First-principles data

Pd4GeAs (space group Pnma) / r²SCAN / ω_p 3.40 eV / root-mean-square Fermi velocity 4.57 ×10⁵ m/s / product of resistivity and mean free path 21.9 ×10⁻¹⁶ Ω m² / plasma frequency along the direction where it is lowest 3.19 eV / maximum plasma frequency 3.58 eV / product of bulk resistivity and mean free path (ρ_0λ) along the optimal axis 19.1 ×10⁻¹⁶ Ω m²
ErP (space group Fm-3m) / r²SCAN / ω_p 2.05 eV / root-mean-square Fermi velocity 6.68 ×10⁵ m/s / product of resistivity and mean free path 79.9 ×10⁻¹⁶ Ω m²
Y3Cu3Si (space group C2/m, No. 12) / r²SCAN / ω_p 2.67 eV / root-mean-square Fermi velocity 2.89 ×10⁵ m/s / product of resistivity and mean free path 21.4 ×10⁻¹⁶ Ω m² / plasma frequency along the direction where it is lowest 1.85 eV / maximum plasma frequency 3.62 eV / product of bulk resistivity and mean free path (ρ_0λ) along the optimal axis 12.5 ×10⁻¹⁶ Ω m²
Sr2Pt3AuGa4 (space group P-4m2) / r²SCAN / ω_p 4.61 eV / root-mean-square Fermi velocity 5.99 ×10⁵ m/s / product of resistivity and mean free path 14.3 ×10⁻¹⁶ Ω m² / plasma frequency along the direction where it is lowest 3.22 eV / maximum plasma frequency 5.17 eV / product of bulk resistivity and mean free path (ρ_0λ) along the optimal axis 11.2 ×10⁻¹⁶ Ω m²
Sr2MgZn3Ga4 (space group P-4m2, No. 115) / r²SCAN / ω_p 5.58 eV / root-mean-square Fermi velocity 8.07 ×10⁵ m/s / product of resistivity and mean free path 13.3 ×10⁻¹⁶ Ω m² / plasma frequency along the direction where it is lowest 5.25 eV / maximum plasma frequency 5.74 eV / product of bulk resistivity and mean free path (ρ_0λ) along the optimal axis 12.3 ×10⁻¹⁶ Ω m²
La4Mg7Sn6 (space group C2/m, No. 12) / r²SCAN / ω_p 1.89 eV / root-mean-square Fermi velocity 3.07 ×10⁵ m/s / product of resistivity and mean free path 46.0 ×10⁻¹⁶ Ω m² / plasma frequency along the direction where it is lowest 1.47 eV / maximum plasma frequency 2.26 eV / product of bulk resistivity and mean free path (ρ_0λ) along the optimal axis 34.3 ×10⁻¹⁶ Ω m²
HfVAl (space group Amm2, No. 38) / r²SCAN / ω_p 1.23 eV / root-mean-square Fermi velocity 1.19 ×10⁵ m/s / product of resistivity and mean free path 41.7 ×10⁻¹⁶ Ω m² / plasma frequency along the direction where it is lowest 1.05 eV / maximum plasma frequency 1.53 eV / product of bulk resistivity and mean free path (ρ_0λ) along the optimal axis 28.1 ×10⁻¹⁶ Ω m²
Y2Fe3 (space group Cmce, No. 64) / r²SCAN / ω_p 1.79 eV / root-mean-square Fermi velocity 1.82 ×10⁵ m/s / product of resistivity and mean free path 30.6 ×10⁻¹⁶ Ω m² / plasma frequency along the direction where it is lowest 0.91 eV / maximum plasma frequency 2.12 eV / product of bulk resistivity and mean free path (ρ_0λ) along the optimal axis 22.5 ×10⁻¹⁶ Ω m²
Ba2MgPt3Sn4 (space group P-4m2, No. 115) / r²SCAN / ω_p 4.23 eV / root-mean-square Fermi velocity 6.04 ×10⁵ m/s / product of resistivity and mean free path 17.5 ×10⁻¹⁶ Ω m² / plasma frequency along the direction where it is lowest 3.37 eV / maximum plasma frequency 4.60 eV / product of bulk resistivity and mean free path (ρ_0λ) along the optimal axis 14.6 ×10⁻¹⁶ Ω m²
GdFe2GeP (space group I4mm, No. 107) / r²SCAN / ω_p 2.02 eV / root-mean-square Fermi velocity 2.45 ×10⁵ m/s / product of resistivity and mean free path 35.0 ×10⁻¹⁶ Ω m² / plasma frequency along the direction where it is lowest 1.69 eV / maximum plasma frequency 2.55 eV / product of bulk resistivity and mean free path (ρ_0λ) along the optimal axis 25.4 ×10⁻¹⁶ Ω m²
YTi4Ru5 (space group P4/mmm, No. 123) / r²SCAN / ω_p 4.14 eV / root-mean-square Fermi velocity 6.16 ×10⁵ m/s / product of resistivity and mean free path 18.9 ×10⁻¹⁶ Ω m² / plasma frequency along the direction where it is lowest 3.27 eV / maximum plasma frequency 4.52 eV / product of bulk resistivity and mean free path (ρ_0λ) along the optimal axis 16.4 ×10⁻¹⁶ Ω m²
Hf2PtAu3 (space group P4mm, No. 99) / r²SCAN / ω_p 3.62 eV / root-mean-square Fermi velocity 6.41 ×10⁵ m/s / product of resistivity and mean free path 24.6 ×10⁻¹⁶ Ω m² / plasma frequency along the direction where it is lowest 1.30 eV / maximum plasma frequency 4.34 eV / product of bulk resistivity and mean free path (ρ_0λ) along the optimal axis 17.2 ×10⁻¹⁶ Ω m²
YMg4Pt15 (space group P4/mmm, No. 123) / r²SCAN / ω_p 4.80 eV / root-mean-square Fermi velocity 3.84 ×10⁵ m/s / product of resistivity and mean free path 9.42 ×10⁻¹⁶ Ω m² / plasma frequency along the direction where it is lowest 3.89 eV / maximum plasma frequency 5.20 eV / product of bulk resistivity and mean free path (ρ_0λ) along the optimal axis 7.99 ×10⁻¹⁶ Ω m²
Ba2AgIn3Al4 (space group P-4m2, No. 115) / r²SCAN / ω_p 3.57 eV / root-mean-square Fermi velocity 6.04 ×10⁵ m/s / product of resistivity and mean free path 25.0 ×10⁻¹⁶ Ω m² / plasma frequency along the direction where it is lowest 2.35 eV / maximum plasma frequency 4.05 eV / product of bulk resistivity and mean free path (ρ_0λ) along the optimal axis 20.1 ×10⁻¹⁶ Ω m²
Eu2Cu5Al5 (space group Pmmm, No. 47) / r²SCAN / ω_p 3.56 eV / root-mean-square Fermi velocity 3.85 ×10⁵ m/s / product of resistivity and mean free path 16.6 ×10⁻¹⁶ Ω m² / plasma frequency along the direction where it is lowest 3.42 eV / maximum plasma frequency 3.75 eV / product of bulk resistivity and mean free path (ρ_0λ) along the optimal axis 14.7 ×10⁻¹⁶ Ω m²
Sr2PtZn (space group P2_1/m, No. 11) / r²SCAN / ω_p 3.76 eV / root-mean-square Fermi velocity 5.22 ×10⁵ m/s / product of resistivity and mean free path 19.7 ×10⁻¹⁶ Ω m² / plasma frequency along the direction where it is lowest 2.79 eV / maximum plasma frequency 4.60 eV / product of bulk resistivity and mean free path (ρ_0λ) along the optimal axis 13.9 ×10⁻¹⁶ Ω m²
YZn4 (space group I4/mmm, No. 139) / r²SCAN / ω_p 4.60 eV / root-mean-square Fermi velocity 7.80 ×10⁵ m/s / product of resistivity and mean free path 19.0 ×10⁻¹⁶ Ω m² / plasma frequency along the direction where it is lowest 4.15 eV / maximum plasma frequency 5.40 eV / product of bulk resistivity and mean free path (ρ_0λ) along the optimal axis 14.1 ×10⁻¹⁶ Ω m²
ScRuB4 (space group Pbam) / r²SCAN / ω_p 3.03 eV / root-mean-square Fermi velocity 4.65 ×10⁵ m/s / product of resistivity and mean free path 26.5 ×10⁻¹⁶ Ω m² / plasma frequency along the direction where it is lowest 2.85 eV / maximum plasma frequency 3.17 eV / product of bulk resistivity and mean free path (ρ_0λ) along the optimal axis 24.1 ×10⁻¹⁶ Ω m²
Mg6AuZn (space group I4/mmm, No. 139) / r²SCAN / ω_p 7.29 eV / root-mean-square Fermi velocity 11.1 ×10⁵ m/s / product of resistivity and mean free path 10.8 ×10⁻¹⁶ Ω m² / plasma frequency along the direction where it is lowest 7.07 eV / maximum plasma frequency 7.40 eV / product of bulk resistivity and mean free path (ρ_0λ) along the optimal axis 10.6 ×10⁻¹⁶ Ω m²
Y2Co2NiB6 (space group Cmmm, No. 65) / r²SCAN / ω_p 3.24 eV / root-mean-square Fermi velocity 3.55 ×10⁵ m/s / product of resistivity and mean free path 17.6 ×10⁻¹⁶ Ω m² / plasma frequency along the direction where it is lowest 2.82 eV / maximum plasma frequency 3.64 eV / product of bulk resistivity and mean free path (ρ_0λ) along the optimal axis 13.7 ×10⁻¹⁶ Ω m²
La6RuIrAu2 (space group P2_1/c, No. 14) / r²SCAN / ω_p 1.80 eV / root-mean-square Fermi velocity 2.14 ×10⁵ m/s / product of resistivity and mean free path 34.9 ×10⁻¹⁶ Ω m² / plasma frequency along the direction where it is lowest 1.76 eV / maximum plasma frequency 1.84 eV / product of bulk resistivity and mean free path (ρ_0λ) along the optimal axis 33.3 ×10⁻¹⁶ Ω m²
Ag4Au3In2 (space group P-1) / r²SCAN / ω_p 6.87 eV / root-mean-square Fermi velocity 11.1 ×10⁵ m/s / product of resistivity and mean free path 12.1 ×10⁻¹⁶ Ω m² / plasma frequency along the direction where it is lowest 6.28 eV / maximum plasma frequency 7.31 eV / product of bulk resistivity and mean free path (ρ_0λ) along the optimal axis 10.7 ×10⁻¹⁶ Ω m²
Pd5AuAs (space group P4/mmm, No. 123) / r²SCAN / ω_p 4.03 eV / root-mean-square Fermi velocity 4.86 ×10⁵ m/s / product of resistivity and mean free path 16.0 ×10⁻¹⁶ Ω m² / plasma frequency along the direction where it is lowest 3.81 eV / maximum plasma frequency 4.13 eV / product of bulk resistivity and mean free path (ρ_0λ) along the optimal axis 15.7 ×10⁻¹⁶ Ω m²
ScZrTe4 (space group P2/m, No. 10) / r²SCAN+rVV10 / ω_p 3.28 eV / root-mean-square Fermi velocity 5.99 ×10⁵ m/s / product of resistivity and mean free path 28.9 ×10⁻¹⁶ Ω m² / plasma frequency along the direction where it is lowest 2.62 eV / maximum plasma frequency 3.59 eV / product of bulk resistivity and mean free path (ρ_0λ) along the optimal axis 24.3 ×10⁻¹⁶ Ω m²
TaFe4Cu (space group F-43m, No. 216) / r²SCAN / ω_p 3.55 eV / root-mean-square Fermi velocity 2.24 ×10⁵ m/s / product of resistivity and mean free path 10.9 ×10⁻¹⁶ Ω m² / spin polarization of the current 34 %
Li3InU3Se8 (space group R-3m) / r²SCAN / ω_p 1.65 eV / root-mean-square Fermi velocity 3.22 ×10⁵ m/s / product of resistivity and mean free path 60.3 ×10⁻¹⁶ Ω m² / plasma frequency along the direction where it is lowest 0.43 eV / maximum plasma frequency 2.00 eV / product of bulk resistivity and mean free path (ρ_0λ) along the optimal axis 41.3 ×10⁻¹⁶ Ω m²
Ba5Sb (space group C2/m, No. 12) / r²SCAN / ω_p 1.76 eV / root-mean-square Fermi velocity 2.80 ×10⁵ m/s / product of resistivity and mean free path 49.0 ×10⁻¹⁶ Ω m² / plasma frequency along the direction where it is lowest 1.61 eV / maximum plasma frequency 1.99 eV / product of bulk resistivity and mean free path (ρ_0λ) along the optimal axis 40.0 ×10⁻¹⁶ Ω m²
ScZn2Al (space group Amm2) / r²SCAN / ω_p 4.78 eV / root-mean-square Fermi velocity 5.31 ×10⁵ m/s / product of resistivity and mean free path 12.8 ×10⁻¹⁶ Ω m² / plasma frequency along the direction where it is lowest 4.65 eV / maximum plasma frequency 4.86 eV / product of bulk resistivity and mean free path (ρ_0λ) along the optimal axis 11.6 ×10⁻¹⁶ Ω m²
Y3Zn (space group Immm, No. 71) / r²SCAN / ω_p 2.82 eV / root-mean-square Fermi velocity 2.92 ×10⁵ m/s / product of resistivity and mean free path 20.1 ×10⁻¹⁶ Ω m² / plasma frequency along the direction where it is lowest 2.39 eV / maximum plasma frequency 3.29 eV / product of bulk resistivity and mean free path (ρ_0λ) along the optimal axis 17.0 ×10⁻¹⁶ Ω m²
Sr2RhTiO6 (space group C2/m) / r²SCAN / ω_p 2.18 eV / root-mean-square Fermi velocity 2.77 ×10⁵ m/s / product of resistivity and mean free path 29.2 ×10⁻¹⁶ Ω m² / plasma frequency along the direction where it is lowest 2.17 eV / maximum plasma frequency 2.20 eV / product of bulk resistivity and mean free path (ρ_0λ) along the optimal axis 29.1 ×10⁻¹⁶ Ω m²
Cr2Ni3Pt3 (space group Pmmm, No. 47) / r²SCAN / ω_p 4.36 eV / root-mean-square Fermi velocity 2.88 ×10⁵ m/s / product of resistivity and mean free path 9.14 ×10⁻¹⁶ Ω m² / plasma frequency along the direction where it is lowest 3.64 eV / maximum plasma frequency 4.72 eV / product of bulk resistivity and mean free path (ρ_0λ) along the optimal axis 7.94 ×10⁻¹⁶ Ω m²
K2Au3 (space group Immm, No. 71) / r²SCAN / ω_p 4.20 eV / root-mean-square Fermi velocity 9.53 ×10⁵ m/s / product of resistivity and mean free path 27.6 ×10⁻¹⁶ Ω m² / plasma frequency along the direction where it is lowest 2.44 eV / maximum plasma frequency 5.00 eV / product of bulk resistivity and mean free path (ρ_0λ) along the optimal axis 21.2 ×10⁻¹⁶ Ω m²